When the interface of ZnTe with MgSe, strained to CdSe0.875Te0.125 (001) is calculated with HSE06+SOC, the electron barrier from the first layer into the second is -0.181 eV, the hole barrier from the first layer into the second is 1.59 eV, the calculated first layer's gap is 1.89 eV and the calculated second layer's gap is 3.30 eV. When YSc3O6 [Ia-3] is calculated with r²SCAN, the energy above hull is 33 meV/atom, the cohesive energy is 7.15 eV/atom and the density is 4.21 g/cm³. We ran HSE on EuSc(BO3)2 [R-3] and found that its calculated least direct gap is 3.03 eV. We ran r2SCAN+U on BaFe(PO4)F2 [P21/c] and found that its nearest neighbours (P–O) is 1.52 Å, its nearest neighbours (Fe–F) is 1.93 Å, its nearest neighbours (Fe–O) is 1.95 Å and its nearest neighbours (Ba–F) is 2.67 Å. When Li2CrTc3O8 [R3m] is calculated with HSE, the sizes of the largest moments within atomic spheres (Cr) is 2.48 μB and the sizes of the largest moments within atomic spheres (Tc) is 0.45 μB. We ran r²SCAN on Mg3Au2Ga [P4/mmm] and found that its resistivity times mean free path along worst axis is 10.2 ×10⁻¹⁶ Ω m². When KLiPuCl6 [P-31c] is calculated with r2SCAN+rVV10 shifted to the HSE06 gap, the refractive index at 589 nm (across c) is 1.76 and the refractive index at 589 nm (along c) is 1.72. When ordered Mg0.2Cd0.8Te [I-4m2] is calculated with r2SCAN and r2SCAN+rVV10, the highest polar longitudinal frequency is 281 cm-1. We ran r²SCAN on ZnWN2 [P63mc] (at 600 K) and found that its lattice thermal conductivity (a) is 14 W/(m K), its lattice thermal conductivity (b) is 14 W/(m K) and its lattice thermal conductivity (c) is 5.4 W/(m K). We ran r2SCAN with HSE06 band edges on a H interstitial in BaSbO(BO3) [Pnma] (in the growth that favours it most) and found that its formation energy with Fermi level at valence band top (charge +1) is -1.83 eV, its formation energy with Fermi level at valence band top (charge 0) is 2.02 eV and its formation energy with Fermi level at valence band top (charge -1) is 4.58 eV. We ran HSE on Si on N's site in wurtzite AlN [P63mc] (remark: further charges may be stable) and found that its zero phonon line (hole capture at charge -1) is 2.91 eV, its relaxation energy (hole capture at charge -1) is 0.66 eV, its mean phonon energy (hole capture at charge -1) is 79 meV, its lower bound on the Huang Rhys factor (hole capture at charge -1) is 8.4, its classical barrier to nonradiative capture (hole capture at charge -1) is 1.89 eV and its emission peak if radiative (hole capture at charge -1) is 2.24 eV. When Y3FeO6 [Cmc21] is calculated with r2SCAN+U, the elastic constant (C44) is 55.5 GPa, the elastic constant (C55) is 51.4 GPa and the elastic constant (C66) is 49.3 GPa. When substitutional Cl on the Se site next to the Se vacancy in zinc blende ZnSe is calculated with r²SCAN, the metastable transition level above valence band (+3/+2) is 0.96 eV. When BiPd2Te3 [P3m1] is calculated with r2SCAN+rVV10, the volume is 25 Å³/atom. When TiFe2P2 [P-3m1] is calculated with r²SCAN, the mean Bader charge (Ti) is 1.52 e, the mean Bader charge (Fe) is 0.38 e and the mean Bader charge (P) is -1.14 e. When Sr2PtGe [Amm2] is calculated with OFR2 (remark: doubtful: it includes the strain energy of another functional's geometry), the energy of formation is -0.8 eV/atom.